We ran r²SCAN on Y7Ge3N2 (Cmmm) and found that its E_above_hull is 220 meV per atom, its cohesive energy (E<sub>coh</sub>) is 5.22 eV/atom, its density of states at the Fermi level is 0.47 per eV per atom, its bare Sommerfeld coefficient is 13.3 mJ/(mol K²) and its mass per unit volume is 5.59 g/cm^3. When the Pt-Cu-Ag compound PtCuAg<sub>2</sub> (P4mm) is calculated with r²SCAN, the E_above_hull is 55 meV per atom, the cohesive energy (E<sub>coh</sub>) is 3.87 eV/atom, the density of states at the Fermi level is 0.32 per eV per atom, the bare Sommerfeld coefficient is 3.00 mJ/(mol K²), the mass per unit volume is 12.9 g/cm^3 and the formation energy with SOC is -0.026 eV/atom. When the Fe-Al compound Fe<sub>4</sub>Al<sub>13</sub> (C2/m) is calculated with r²SCAN, the E_above_hull is 27 meV per atom, the cohesive energy (E<sub>coh</sub>) is 4.04 eV/atom, the density of states at the Fermi level is 0.27 per eV per atom, the bare Sommerfeld coefficient is 11.1 mJ/(mol K²) and the mass per unit volume is 3.99 g/cm^3. When Fe4Al13 (monoclinic, C2/m) is measured, the density is 3.847 g/cm³ (single crystal). When the Sc-Ru-Cu compound Sc<sub>6</sub>RuCu<sub>5</sub> (Cmmm) is calculated with r²SCAN, the E_above_hull is 5 meV per atom, the cohesive energy (E<sub>coh</sub>) is 4.50 eV/atom, the density of states at the Fermi level is 0.71 per eV per atom, the bare Sommerfeld coefficient is 19.9 mJ/(mol K²) and the mass per unit volume is 5.65 g/cm^3. When silver gold telluride (AgAu<sub>2</sub>Te<sub>4</sub>) (I4<sub>1</sub>/a) is calculated with r2SCAN+rVV10, the E_above_hull is 61 meV per atom, the cohesive energy (E<sub>coh</sub>) is 2.99 eV/atom, the density of states at the Fermi level is 0.41 per eV per atom, the bare Sommerfeld coefficient is 6.72 mJ/(mol K²), the mass per unit volume is 8.94 g/cm^3 and the formation energy with SOC is -0.019 eV/atom. We ran r²SCAN on calcium lanthanum platinum antimonide (CaLaPt<sub>10</sub>Sb<sub>2</sub>) (R-3) and found that its E_above_hull is 25 meV per atom, its cohesive energy (E<sub>coh</sub>) is 5.54 eV/atom, its density of states at the Fermi level is 0.67 per eV per atom, its bare Sommerfeld coefficient is 22.1 mJ/(mol K²), its mass per unit volume is 15.15 g/cm^3 and its formation energy with SOC is -0.654 eV/atom. We ran r²SCAN on the Sc-Ru-Ir compound Sc<sub>4</sub>RuIr<sub>2</sub> (R-3m) and found that its E_above_hull is 40 meV per atom, its cohesive energy (E<sub>coh</sub>) is 6.08 eV/atom, its density of states at the Fermi level is 0.49 per eV per atom, its bare Sommerfeld coefficient is 8.05 mJ/(mol K²), its mass per unit volume is 8.52 g/cm^3 and its formation energy with SOC is -0.834 eV/atom. When Ba8SrPd4 (C2/m) is calculated with r²SCAN, the E_above_hull is 22 meV per atom, the cohesive energy (E<sub>coh</sub>) is 3.06 eV/atom, the density of states at the Fermi level is 0.55 per eV per atom, the bare Sommerfeld coefficient is 16.8 mJ/(mol K²) and the mass per unit volume is 4.41 g/cm^3. When silver cobalt fluoride (Ag<sub>6</sub>CoF<sub>12</sub>) (R-3) is calculated with r²SCAN, the E_above_hull is 1 meV per atom, the cohesive energy (E<sub>coh</sub>) is 3.18 eV/atom, the density of states at the Fermi level is 0.24 per eV per atom, the bare Sommerfeld coefficient is 10.6 mJ/(mol K²) and the mass per unit volume is 5.86 g/cm^3. We ran r²SCAN on zirconium tantalum nitride (Zr<sub>3</sub>TaN<sub>4</sub>) (R-3m) and found that its E_above_hull is 98 meV per atom, its cohesive energy (E<sub>coh</sub>) is 7.23 eV/atom, its density of states at the Fermi level is 0.34 per eV per atom, its bare Sommerfeld coefficient is 6.48 mJ/(mol K²), its mass per unit volume is 9.10 g/cm^3 and its formation energy with SOC is -1.703 eV/atom. We ran r²SCAN on MgMn4Pd5 (Pmmm) and found that its E_above_hull is 11 meV per atom, its cohesive energy (E<sub>coh</sub>) is 4.08 eV/atom, its density of states at the Fermi level is 0.19 per eV per atom, its bare Sommerfeld coefficient is 4.4 mJ/(mol K²) and its mass per unit volume is 8.63 g/cm^3. When Sr3PdGa3 (C2/m) is calculated with r²SCAN, the E_above_hull is 47 meV per atom, the cohesive energy (E<sub>coh</sub>) is 3.12 eV/atom, the density of states at the Fermi level is 0.77 per eV per atom, the bare Sommerfeld coefficient is 12.74 mJ/(mol K²) and the mass per unit volume is 4.98 g/cm^3. When the Ti-Ni-Pd compound TiNi<sub>4</sub>Pd (F-43m) is calculated with r²SCAN, the E_above_hull is 44 meV per atom, the cohesive energy (E<sub>coh</sub>) is 4.88 eV/atom, the density of states at the Fermi level is 0.81 per eV per atom, the bare Sommerfeld coefficient is 11.52 mJ/(mol K²) and the mass per unit volume is 8.98 g/cm^3. We ran r²SCAN on neodymium indium germanide (Nd<sub>2</sub>InGe<sub>2</sub>) (P4/mbm) and found that its E_above_hull is 0.0 meV per atom, its density of states at the Fermi level is 0.41 per eV per atom, its bare Sommerfeld coefficient is 4.85 mJ/(mol K²) and its mass per unit volume is 7.34 g/cm^3. We ran r²SCAN on Fe2P3Se (Pm) and found that its E_above_hull is 75 meV per atom, its cohesive energy (E<sub>coh</sub>) is 4.01 eV/atom, its density of states at the Fermi level is 0.16 per eV per atom, its bare Sommerfeld coefficient is 2.34 mJ/(mol K²) and its mass per unit volume is 5.72 g/cm^3. When GdCI (C2/m) is calculated with r2SCAN+rVV10, the E_above_hull is 0.0 meV per atom, the cohesive energy (E<sub>coh</sub>) is 5.52 eV/atom, the density of states at the Fermi level is 0.21 per eV per atom, the bare Sommerfeld coefficient is 1.50 mJ/(mol K²), the mass per unit volume is 6.52 g/cm^3 and the formation energy with SOC is -1.028 eV/atom. We ran r²SCAN on ZrMn2Al10 (Cmcm) and found that its E_above_hull is 55 meV per atom, its cohesive energy (E<sub>coh</sub>) is 3.95 eV/atom, its density of states at the Fermi level is 0.48 per eV per atom, its bare Sommerfeld coefficient is 14.8 mJ/(mol K²) and its mass per unit volume is 3.89 g/cm^3. When the Y-Mg-Al compound Y<sub>3</sub>Mg<sub>2</sub>Al (P-3m1) is calculated with r²SCAN, the E_above_hull is 9 meV per atom, the cohesive energy (E<sub>coh</sub>) is 3.47 eV/atom, the density of states at the Fermi level is 0.83 per eV per atom, the bare Sommerfeld coefficient is 11.76 mJ/(mol K²) and the mass per unit volume is 3.65 g/cm^3. When the Zr-Ir-Pd-Zn compound ZrIrPdZn (I-4m2) is calculated with r²SCAN, the E_above_hull is 50 meV per atom, the cohesive energy (E<sub>coh</sub>) is 5.33 eV/atom, the density of states at the Fermi level is 0.29 per eV per atom, the bare Sommerfeld coefficient is 2.72 mJ/(mol K²), the mass per unit volume is 11.93 g/cm^3 and the formation energy with SOC is -0.723 eV/atom. When the La-Ir-Ag-Au compound La<sub>2</sub>IrAgAu (P4/nmm) is calculated with r²SCAN, the E_above_hull is 46 meV per atom, the cohesive energy (E<sub>coh</sub>) is 4.93 eV/atom, the density of states at the Fermi level is 0.55 per eV per atom, the bare Sommerfeld coefficient is 6.50 mJ/(mol K²), the mass per unit volume is 10.22 g/cm^3 and the formation energy with SOC is -0.656 eV/atom. We ran r²SCAN on Cu<sub>2</sub>SnSeS<sub>2</sub> (Cmc2<sub>1</sub>) and found that its E_above_hull is 31 meV per atom, its cohesive energy (E<sub>coh</sub>) is 3.63 eV/atom, its density of states at the Fermi level is 0.004 per eV per atom, its bare Sommerfeld coefficient is 0.066 mJ/(mol K²), its mass per unit volume is 5.12 g/cm^3 and its formation energy with SOC is -0.384 eV/atom. We ran r²SCAN on lanthanum rhodium phosphide (LaRh<sub>2</sub>P) (Cmcm) and found that its E_above_hull is 0.0 meV per atom, its cohesive energy (E<sub>coh</sub>) is 5.71 eV/atom, its density of states at the Fermi level is 0.46 per eV per atom, its bare Sommerfeld coefficient is 4.32 mJ/(mol K²) and its mass per unit volume is 8.52 g/cm^3. We ran r2SCAN+rVV10 on the In-Ga-Bi compound In<sub>4</sub>Ga<sub>2</sub>Bi<sub>3</sub> (P-1) and found that its E_above_hull is 116 meV per atom, its cohesive energy (E<sub>coh</sub>) is 2.61 eV/atom, its density of states at the Fermi level is 0.36 per eV per atom, its bare Sommerfeld coefficient is 7.65 mJ/(mol K²), its mass per unit volume is 8.40 g/cm^3 and its formation energy with SOC is 0.096 eV/atom. We ran r²SCAN on the Ti-Nb-Mo compound TiNbMo (P3m1) and found that its E_above_hull is 18 meV per atom, its cohesive energy (E<sub>coh</sub>) is 5.66 eV/atom, its density of states at the Fermi level is 1.11 per eV per atom, its bare Sommerfeld coefficient is 7.83 mJ/(mol K²) and its mass per unit volume is 7.85 g/cm^3.